CuAuGa₂O₄ [P6̄m2], O-site vacancy (V_O), site 2h at 1/3 2/3 0.32, in the growth that favours it most by r²SCAN with HSE06 band edges (remark: further charges may be stable) -> formation energy in the 0 charge state with the Fermi level at the valence band maximum 1.77 eV
chalcopyrite zinc silicon phosphide, Si-site vacancy (V_Si), in the growth that favours it most by r²SCAN with HSE06 band edges (remark: further charges may be stable) -> formation energy in the -4 charge state with the Fermi level at the valence band maximum 9.98 eV
Sc₂TeS₂ [Immm], antisite Te on the S sublattice (Te_S), in the growth that favours it most by r²SCAN+rVV10 with HSE06 band edges -> formation energy in the +4 charge state with the Fermi level at the valence band maximum 0.95 eV, formation energy in the +3 charge state with the Fermi level at the valence band maximum 1.00 eV, formation energy in the +2 charge state with the Fermi level at the valence band maximum 0.71 eV, formation energy in the +1 charge state with the Fermi level at the valence band maximum 0.43 eV, formation energy in the 0 charge state with the Fermi level at the valence band maximum 0.40 eV
lanthanum zirconate [Fd3̄m], Mg at the La position (Mg_La), in the growth that favours it most by r²SCAN with HSE06 band edges (remark: further charges may be stable) -> formation energy in the +1 charge state with the Fermi level at the valence band maximum 1.79 eV, formation energy in the 0 charge state with the Fermi level at the valence band maximum 2.49 eV, formation energy in the -1 charge state with the Fermi level at the valence band maximum 3.31 eV
bismuth oxide [P2₁/c], Li at an interstitial site (Liᵢ), in the growth that favours it most by r²SCAN with HSE06 band edges (remark: further charges may be stable) -> formation energy in the +1 charge state with the Fermi level at the valence band maximum -1.16 eV
Mg₂(BO₃)F [Pnma], Mg-site vacancy (V_Mg), site 4c at 0.13 0.25 0.57, in the growth that favours it most by r²SCAN with HSE06 band edges (remark: further charges may be stable) -> formation energy in the +2 charge state with the Fermi level at the valence band maximum 4.34 eV, formation energy in the -1 charge state with the Fermi level at the valence band maximum 3.98 eV, formation energy in the -2 charge state with the Fermi level at the valence band maximum 6.80 eV
magnesium thioaluminate [R3̄m], antisite Al on the S sublattice (Al_S), site 6c at 0 0 0.12, in the growth that favours it most by r²SCAN+rVV10 with HSE06 band edges -> formation energy in the +1 charge state with the Fermi level at the valence band maximum 1.52 eV, formation energy in the -1 charge state with the Fermi level at the valence band maximum 4.91 eV, formation energy in the -2 charge state with the Fermi level at the valence band maximum 7.65 eV, formation energy in the -3 charge state with the Fermi level at the valence band maximum 10.22 eV
Cd₂ZnTe₃ [Cc], Zn-site vacancy (V_Zn), in the growth that favours it most by r²SCAN+rVV10 with HSE06 band edges -> formation energy in the +4 charge state with the Fermi level at the valence band maximum 2.75 eV, formation energy in the +3 charge state with the Fermi level at the valence band maximum 2.19 eV, formation energy in the +2 charge state with the Fermi level at the valence band maximum 2.02 eV, formation energy in the 0 charge state with the Fermi level at the valence band maximum 1.86 eV, formation energy in the -2 charge state with the Fermi level at the valence band maximum 2.57 eV
Cu₂CdSnTe₂S₂ [Fmm2], F at the S position (F_S), in the growth that favours it most by r²SCAN+rVV10 with HSE06 band edges (remark: further charges may be stable) -> formation energy in the +1 charge state with the Fermi level at the valence band maximum 1.00 eV, formation energy in the -1 charge state with the Fermi level at the valence band maximum 1.59 eV
topaz-type Al₂GeO₄F₂, N at the O position (N_O), site 4c at 0.25 0.25 0.96, in the growth that favours it most by r²SCAN with HSE06 band edges (remark: further charges may be stable) -> formation energy in the 0 charge state with the Fermi level at the valence band maximum 2.87 eV, formation energy in the -1 charge state with the Fermi level at the valence band maximum 6.23 eV
wurtz-stannite Cu₂HgSiS₄, Li at the Hg position (Li_Hg), in the growth that favours it most by r²SCAN with HSE06 band edges -> formation energy in the 0 charge state with the Fermi level at the valence band maximum 0.76 eV, formation energy in the -1 charge state with the Fermi level at the valence band maximum 0.82 eV
cotunnite-type CaH2 [Pnma], Sc on Ca's site, in the growth that favours it most by r²SCAN with HSE06 band edges (remark: further charges may be stable) -> formation energy in the +1 charge state with the Fermi level at the valence band maximum -2.21 eV